Computed values

With PBE, we obtain for HoAu₄ (space group Pmm2) a cell volume (Z = 4) of 390.0 Å³.

With r²SCAN+rVV10, we obtain for rocksalt beryllium telluride a cell volume (8 atoms) of 153.6 Å³ and a volume per atom of 19.20 Å³.

Calculations on RuIrGa2 (space group Fm-3m) with r2SCAN yield a cell volume of 217.4 Å³, a number of formula units Z of 4 and a volume per atom of 13.59 Å³.

Calculations on HoAlSiO (space group P4/nmm) with PBEsol yield a cell volume (8 atoms) of 134.1 Å³.

With HSE06, we obtain for Na2ThP2 (space group P-3m1) a cell volume (Z = 1) of 122.2 Å³.

With WC, we obtain for GaAlAs₂ (space group Pmc2₁) a cell volume of 186.0 Å³, a number of formula units Z of 2 and a volume per atom of 23.24 Å³.

With GFN1-xTB (tight binding), we obtain for Ti₄HfCN₄ (space group R3m) a cell volume (hexagonal axes) of 286.4 Å³ and a number of formula units Z of 3.

With PBEsol, we obtain for ScInGa₂N₄ (space group P3m1) a cell volume of 104.7 Å³, a number of formula units Z of 1 and a volume per atom of 13.09 Å³.

Calculations on BiPdSbO₆ (space group P312) with r2SCAN yield a cell volume (Z = 1) of 118.7 Å³.

With HSE06, we obtain for ScInTe₃ (space group Cmc2₁) a cell volume (20 atoms) of 704.0 Å³.

With PBEsol, we obtain for TiTa₂NiAl₈ (space group Fmmm) a cell volume (96 atoms) of 1460 Å³.

With LDA, we obtain for TiIr₂Al (space group Fm3̄m) a cell volume (Z = 4) of 220.9 Å³.